Calculated properties

Crystal  Symmetry  Functional  Remark  Total magnetic moment [μB/formula unit]
NbTi3Ge2  Pmm2  r2SCAN meta-GGA  -  0.00
ilmenite-type MnGeO3  R-3  r2SCAN meta-GGA  -  0.00
ScFe3O6  P-1  r2SCAN+U  -  0.00
Al3Ni2Th  P6/mmm  r2SCAN meta-GGA  -  0.00
ScZn3CrO6  R3m  PBE+U  another spin order may be lower  3.00
Cs2ThO3  C2/m  r2SCAN+rVV10  -  0.00
CoF2·2H2O  Imm2  r2SCAN+U+rVV10  -  0.00
AlFeMnTi  F-43m  r2SCAN meta-GGA  -  2.0
Au3Pt  R-3m  r2SCAN meta-GGA  -  0.00
K2CoFeF7  Imma  r2SCAN meta-GGA  another spin order may be lower  2.00
LaAsOS2  P4/nmm  rev-vdW-DF2  -  0.00
Co2Mo  Fd-3m  GGA-PBEsol  another spin order may be lower  1.14
CsPbH3  R3m  r2SCAN meta-GGA  -  0.00
Sc2Cr3O12  Fmm2  r2SCAN+rVV10  -  0.00
ZnTc2MoW2Hf2  P4/mmm  r2SCAN meta-GGA  -  0.00
Li6O4  C2  r2SCAN meta-GGA  -  0.00